Computed values

r2SCAN run on Ag4SbS4 (Cmcm) finished: absorption cross section per particle volume (C_abs/V) for a small sphere immersed in water, 400 to 700 nm = 9.9 μm²/μm³, absorption cross section per particle volume (C_abs/V) for a small sphere immersed in water, 700 to 1350 nm = 8.1 μm²/μm³
r2SCAN run on Ta3Sb2S6 (P63/mcm) finished: absorption cross section per particle volume (C_abs/V) for a small sphere immersed in water, 400 to 700 nm = 12 μm²/μm³, absorption cross section per particle volume (C_abs/V) for a small sphere immersed in water, 700 to 1350 nm = 4.4 μm²/μm³
r2SCAN+rVV10 run on TiNb2S6 (C2/m) finished: absorption cross section per particle volume (C_abs/V) for a small sphere immersed in water, 400 to 700 nm = 19 μm²/μm³, absorption cross section per particle volume (C_abs/V) for a small sphere immersed in water, 700 to 1350 nm = 7.6 μm²/μm³
r2SCAN run on Zr8In2C3N3 (P-3m1) finished: absorption cross section per particle volume (C_abs/V) for a small sphere immersed in water, 400 to 700 nm = 18 μm²/μm³, absorption cross section per particle volume (C_abs/V) for a small sphere immersed in water, 700 to 1350 nm = 5.0 μm²/μm³
r2SCAN+rVV10 run on Y6GeSi2Te3 (C2/m) finished: absorption cross section per particle volume (C_abs/V) for a small sphere immersed in water, 400 to 700 nm = 14 μm²/μm³, absorption cross section per particle volume (C_abs/V) for a small sphere immersed in water, 700 to 1350 nm = 5.6 μm²/μm³
r2SCAN run on Ti2Au2In (P4/mbm) finished: absorption cross section per particle volume (C_abs/V) for a small sphere immersed in water, 400 to 700 nm = 15 μm²/μm³, absorption cross section per particle volume (C_abs/V) for a small sphere immersed in water, 700 to 1350 nm = 4.3 μm²/μm³
r2SCAN run on Ca3Sn4 (Immm) finished: absorption cross section per particle volume (C_abs/V) for a small sphere immersed in water, 400 to 700 nm = 10 μm²/μm³, absorption cross section per particle volume (C_abs/V) for a small sphere immersed in water, 700 to 1350 nm = 9.5 μm²/μm³
r2SCAN run on V2CSe (P63/mmc) finished: absorption cross section per particle volume (C_abs/V) for a small sphere immersed in water, 400 to 700 nm = 15 μm²/μm³, absorption cross section per particle volume (C_abs/V) for a small sphere immersed in water, 700 to 1350 nm = 6.2 μm²/μm³
r2SCAN+rVV10 run on Nb2PtTe6 (C2/m) finished: absorption cross section per particle volume (C_abs/V) for a small sphere immersed in water, 400 to 700 nm = 11 μm²/μm³, absorption cross section per particle volume (C_abs/V) for a small sphere immersed in water, 700 to 1350 nm = 3.5 μm²/μm³
r2SCAN run on ScHf2P2 (P4/mbm) finished: absorption cross section per particle volume (C_abs/V) for a small sphere immersed in water, 400 to 700 nm = 14 μm²/μm³, absorption cross section per particle volume (C_abs/V) for a small sphere immersed in water, 700 to 1350 nm = 4.8 μm²/μm³
r2SCAN run on Ca2PdAl7 (P-4m2) finished: absorption cross section per particle volume (C_abs/V) for a small sphere immersed in water, 400 to 700 nm = 12 μm²/μm³, absorption cross section per particle volume (C_abs/V) for a small sphere immersed in water, 700 to 1350 nm = 4.9 μm²/μm³
r2SCAN run on HfRhGa2 (Cmcm) finished: absorption cross section per particle volume (C_abs/V) for a small sphere immersed in water, 400 to 700 nm = 15 μm²/μm³, absorption cross section per particle volume (C_abs/V) for a small sphere immersed in water, 700 to 1350 nm = 5.0 μm²/μm³
r2SCAN run on LiMgPtGe (F-43m) finished: absorption cross section per particle volume (C_abs/V) for a small sphere immersed in water, 400 to 700 nm = 23 μm²/μm³, absorption cross section per particle volume (C_abs/V) for a small sphere immersed in water, 700 to 1350 nm = 7.2 μm²/μm³
r2SCAN run on Pd4CuIn (C2/m) finished: absorption cross section per particle volume (C_abs/V) for a small sphere immersed in water, 400 to 700 nm = 21 μm²/μm³, absorption cross section per particle volume (C_abs/V) for a small sphere immersed in water, 700 to 1350 nm = 5.4 μm²/μm³
r2SCAN run on Zr5SbP2 (I4/mcm) finished: absorption cross section per particle volume (C_abs/V) for a small sphere immersed in water, 400 to 700 nm = 17 μm²/μm³, absorption cross section per particle volume (C_abs/V) for a small sphere immersed in water, 700 to 1350 nm = 5.0 μm²/μm³
r2SCAN run on NiPd5Al6 (Immm) finished: absorption cross section per particle volume (C_abs/V) for a small sphere immersed in water, 400 to 700 nm = 30 μm²/μm³, absorption cross section per particle volume (C_abs/V) for a small sphere immersed in water, 700 to 1350 nm = 2.1 μm²/μm³
r2SCAN run on Ba3Zn9Ga2 (Immm) finished: absorption cross section per particle volume (C_abs/V) for a small sphere immersed in water, 400 to 700 nm = 17 μm²/μm³, absorption cross section per particle volume (C_abs/V) for a small sphere immersed in water, 700 to 1350 nm = 5.1 μm²/μm³
r2SCAN run on Nb12Bi3Sb (Pmmm) finished: absorption cross section per particle volume (C_abs/V) for a small sphere immersed in water, 400 to 700 nm = 9.8 μm²/μm³, absorption cross section per particle volume (C_abs/V) for a small sphere immersed in water, 700 to 1350 nm = 3.6 μm²/μm³
r2SCAN run on EuPt4B (P6/mmm) finished: absorption cross section per particle volume (C_abs/V) for a small sphere immersed in water, 400 to 700 nm = 15 μm²/μm³, absorption cross section per particle volume (C_abs/V) for a small sphere immersed in water, 700 to 1350 nm = 4.6 μm²/μm³
r2SCAN run on ReIr (P-6m2) finished: absorption cross section per particle volume (C_abs/V) for a small sphere immersed in water, 400 to 700 nm = 5.9 μm²/μm³, absorption cross section per particle volume (C_abs/V) for a small sphere immersed in water, 700 to 1350 nm = 5.2 μm²/μm³
r2SCAN run on Pd4Au3Sn (I4/mmm) finished: absorption cross section per particle volume (C_abs/V) for a small sphere immersed in water, 400 to 700 nm = 21 μm²/μm³, absorption cross section per particle volume (C_abs/V) for a small sphere immersed in water, 700 to 1350 nm = 4.9 μm²/μm³
r2SCAN run on Sc2Cu5Al5 (Pmmm) finished: absorption cross section per particle volume (C_abs/V) for a small sphere immersed in water, 400 to 700 nm = 13 μm²/μm³, absorption cross section per particle volume (C_abs/V) for a small sphere immersed in water, 700 to 1350 nm = 6.5 μm²/μm³
r2SCAN run on Nb2IrZn (Pmmm) finished: absorption cross section per particle volume (C_abs/V) for a small sphere immersed in water, 400 to 700 nm = 12 μm²/μm³, absorption cross section per particle volume (C_abs/V) for a small sphere immersed in water, 700 to 1350 nm = 5.1 μm²/μm³
r2SCAN run on Rh3IrGe4 (Pm) finished: absorption cross section per particle volume (C_abs/V) for a small sphere immersed in water, 400 to 700 nm = 11 μm²/μm³, absorption cross section per particle volume (C_abs/V) for a small sphere immersed in water, 700 to 1350 nm = 5.3 μm²/μm³